Computed values

| Crystal | Space group | Theory | Result |
|---|---|---|---|
| Cd3AlGa2Bi3Te3 | Cc | r2SCAN+D4 | volume of the conventional unit cell (Z = 4) 1594 Å³; volume per atom 33.20 Å³ |
| ZrTiSi4 | Amm2 | MACE-MPA-0 (machine-learned potential) | volume of the conventional unit cell 186.3 Å³; number of formula units Z 2 |
| Ga4AlN5 | I-4m2 | DFT-r2SCAN | volume of the conventional unit cell 224.5 Å³; number of formula units Z 2; volume per atom 11.22 Å³ |
| RbLiCdO2 | P3m1 | MACE-MPA-0 (machine-learned potential) | volume of the conventional unit cell 81.34 Å³; number of atoms in the cell 5; volume per atom 16.27 Å³ |
| Ba2BiBr | R-3m | r2SCAN+rVV10 | volume of the conventional unit cell (hexagonal axes, Z = 3) 507.7 Å³ |
| CaLi | Pm-3m | DFT (LDA) | volume of the conventional unit cell 57.56 Å³; number of atoms in the cell 2 |
| RbZnAlBr6 | P312 | DFT-r2SCAN | volume of the conventional unit cell (Z = 1) 296.9 Å³ |
| KAlSiO4 | I-4 | DFT (LDA) | volume of the conventional unit cell 206.5 Å³; number of atoms in the cell 14; volume per atom 14.75 Å³ |